crystal & space group & system & functional & remark & result & experiment \\
\hline
Th$_{4}$N$_{4}$ClF$_{3}$ & Cm, #8 & - & DFT (PBEsol) & doubtful: the cell and its end members may not have kept one structure & energy relative to the composition-weighted average of ThNF and ThNCl in their R$\bar{3}$m forms 45.93 meV atom⁻¹ & - \\
NbWO$_{5}$ & C2/c, #15 & - & r2SCAN+U & - & first-order pressure coefficient of the electronic gap -3.6 meV/GPa; calculated derivative of the band gap with respect to ln V 0.67 eV; volume scaling exponent of the magnetic moment 0.39; K 188 GPa & - \\
Zn$_{2}$MnAl$_{3}$S$_{8}$ & R$\bar{3}$m, #166 & - & DFT (r2SCAN) & - & vibrational free energy F$_{vib}$ at T = 50 K 45 meV atom⁻¹; vibrational free energy F$_{vib}$ at T = 100 K 44 meV atom⁻¹; vibrational free energy F$_{vib}$ at T = 200 K 32 meV atom⁻¹; vibrational free energy F$_{vib}$ at T = 298 K 11 meV atom⁻¹; vibrational free energy F$_{vib}$ at T = 600 K -95 meV atom⁻¹; vibrational free energy F$_{vib}$ at T = 1000 K -293 meV atom⁻¹ & - \\
La3FeGe2 & Pnma & - & DFT (r2SCAN) & - & calculated bandgap 0.00 eV & - \\
Sc$_{4}$C$_{3}$ & I$\bar{4}$3d, #220 & - & DFT (r2SCAN) & - & highest lattice vibrational frequency 660 cm^-1; highest LO phonon frequency at Γ 660 cm^-1; average phonon frequency 342 cm^-1; Debye temp. (from avg. phonon frequency) 656 K; largest phonon DOS gap 73 cm^-1; vibrational zero-point energy 63.6 meV atom⁻¹ & - \\
Li$_{2}$H$_{6}$PtO$_{6}$ & P$\bar{3}$, #147 & -1.5% biaxial strain in the (0001) plane & rVV10 & - & strain-induced change in total energy 1.278 meV atom⁻¹; average of the two in-plane principal stresses (tension taken as positive) -1.849 GPa & - \\
KGaPo$_{2}$ & I4/mcm, #140 & - & DFT (r2SCAN) & - & G 11 GPa; elastic modulus 29 GPa & - \\
monoclinic C10H8AgN3O2 & P2/c, #13 & - & r2SCAN+rVV10 & - & m*$_{DOS}$ (electrons) 4.2 mₑ; effective density of states for electrons at room temperature 2.2e+20 per cm³; gap to the next-higher conduction band 0.05 eV; effective mass of holes 2.3 mₑ; hole DOS effective mass 4.5 mₑ; VB effective density of states at room temperature 2.4e+20 per cm³ & - \\
Cs$_{3}$Sm$_{3}$NpS$_{8}$ & R$\bar{3}$m, #166 & - & r2SCAN+rVV10 & - & energy separation to the next valence band of the same spin 0.03 eV & - \\
a-Al$_{0.6}$Hf$_{0.4}$O$_{1.7}$/GaN interface & - & - & r2SCAN with hybrid band edges & a learned potential made the glass; this method failed a lab check: barrier for electrons & ΔE$_{c}$ (insulator relative to the semiconductor) 2.36 eV & - \\
VCr$_{2}$Si & P4$_{2}$/mmc, #131 & - & DFT (r2SCAN) & - & G 160 GPa; elastic modulus 395 GPa & - \\
LaCu$_{3}$ & Pmmn, #59 & - & DFT (r2SCAN) & - & D(E$_{F}$) 0.60 per eV per atom & - \\
La$_{6}$BiAs$_{5}$ & C2/m, #12 & - & r2SCAN+rVV10 & - & real part of the dielectric function at 633 nm 8.2; ε″(633 nm) 8.4 & - \\
zirconium nitride chloride & R$\bar{3}$m, #166 & at 300 K & r2SCAN+rVV10 & - & median speed of heat-carrying phonons along the lowest-κ direction 1.7 km/s; median lifetime of phonons carrying heat along the worst-conducting direction 69 ps & - \\
ZrRh5Al4 & P4/mmm & - & DFT (r2SCAN) & - & single-crystal elastic constant C11 353 GPa; single-crystal elastic constant C12 121 GPa; single-crystal elastic constant C13 136 GPa; single-crystal elastic constant C33 365 GPa; single-crystal elastic constant C44 98.8 GPa; single-crystal elastic constant C66 97.1 GPa & - \\
diamond cubic silicon & - & K$_{\mathrm{i}}$, in the growth that favours it most & r2SCAN with HSE06 band edges & - & defect formation energy at the valence band maximum (q = +1) 4.46 eV; defect formation energy at the valence band maximum (q = 0) 5.58 eV & - \\
Ce$_{2}$OsN$_{3}$ & Immm, #71 & - & DFT (r2SCAN) & - & heat of formation -1.27 eV atom⁻¹ & - \\
rocksalt scandium nitride & Fm$\bar{3}$m, #225 & V$_{\mathrm{Sc}}$ & r2SCAN with HSE06 band edges & further charges may be stable & ZPL (h⁺ capture at q = +2) 0.60 eV; relaxation energy for hole capture in charge state +2 1.21 eV & - \\
La$_{2}$CoIrB$_{2}$ & P2$_{1}$, #4 & - & DFT (r2SCAN) & - & net spin moment 0.00 μB per atom & - \\
TiCoRhGa & F$\bar{4}$3m, #216 & - & DFT (r2SCAN) & - & ⟨V$_{Bader}$⟩(Ti) 9.2 Å³; ⟨V$_{Bader}$⟩(Co) 13.2 Å³; ⟨V$_{Bader}$⟩(Rh) 18.3 Å³; ⟨V$_{Bader}$⟩(Ga) 12.6 Å³ & - \\
Y$_{3}$NiAl$_{3}$Ge$_{2}$ & P$\bar{6}$2m, #189 & - & DFT (r2SCAN) & - & highest lattice vibrational frequency 337 cm^-1; average phonon frequency 182 cm^-1; Debye temp. (from avg. phonon frequency) 350 K; largest phonon DOS gap 39 cm^-1; vibrational zero-point energy 33.9 meV atom⁻¹; specific heat capacity at constant volume c$_{V}$ (T = 298 K) 0.379 J/(g K) & - \\
MgNiPdF$_{6}$ & P4$_{2}$nm, #102 & - & r2SCAN+U and HSE06 & - & maximum longitudinal piezoelectric stress coefficient 0.02 C/m2; piezoelectric coefficient d$_{33}$ maximized over crystal orientation 0.3 pC/N; maximum shear piezoelectric response d$_{shear}$ 0.3 pC/N; magnitude of the hydrostatic piezoelectric coefficient d$_{h}$ 0.1 pC/N; longitudinal piezoelectric g constant maximised over direction 5.4 mV m/N; square of the maximum thickness-mode electromechanical coupling factor 0.0 % & - \\
lithium orthogermanate & Cmcm, #63 & Cl$_{\mathrm{O}}$, site 8f at 0 0.2 0.51 & r2SCAN with HSE06 band edges & - & unpaired-electron count n$_{unp}$ at a net charge of +1 0.00; unpaired-electron count n$_{unp}$ at a net charge of 0 1; unpaired-electron count n$_{unp}$ at a net charge of -1 0.00 & - \\
Ba$_{4}$TeSe$_{2}$S & Imma, #74 & - & r2SCAN+rVV10 & - & heat of formation -2.31 eV atom⁻¹ & - \\
C$_{4}$H$_{4}$I$_{2}$HgN$_{2}$ & C2/c, #15 & - & HSE06+D3(BJ) & - & calculated lowest direct band-gap energy E$_{dir}$ 2.844 eV; shear modulus (VRH average) 4.10 GPa; Hill Young's modulus E$_{H}$ 10.73 GPa; VRH Poisson's ratio 0.308; longitudinal sound velocity v$_{l}$ (polycrystalline) 1.889 km/s; S-wave velocity of the polycrystalline material 0.994 km/s & - \\
SrLa$_{4}$As$_{5}$ & Immm, #71 & - & r2SCAN+rVV10 & - & mean atomic volume 29.7 Å^3/atom & - \\
Cr$_{3}$GaC & Pm$\bar{3}$m, #221 & - & DFT (r2SCAN) & - & bulk elastic modulus 144 GPa & - \\
glassy 90.5In$_{2}$O$_{3}$-9.5HfO$_{2}$ (mol%) & - & - & r2SCAN with HSE06's shift & a learned potential made the glass & n at 633 nm 2.143 & - \\
Mg14TiVO16 & Pmmm & - & r2SCAN+U & - & calculated bandgap 1.44 eV & - \\
infinite-layer SrCuO2 & P4/mmm & +1.6% biaxial strain in the (001) plane, other dimensions held & DFT (PBEsol) & - & calculated bandgap 0.00 eV & unstrained SrCuO2 (phase not stated): optical gap 1.8 eV (charge-transfer gap) \\
Zn$_{3}$BeTe$_{4}$ & P$\bar{4}$3m, #215 & temperature: 900, carriers: electrons, doping: 19 & strained cells' stresses (r2SCAN+rVV10) & - & longitudinal elastic constant supplied to AMSET 92 GPa & - \\
NaGa(SeO$_{3}$)$_{2}$ & Pnma, #62 & - & hybrid DFT (HSE06) & - & calculated bandgap 5.05 eV & - \\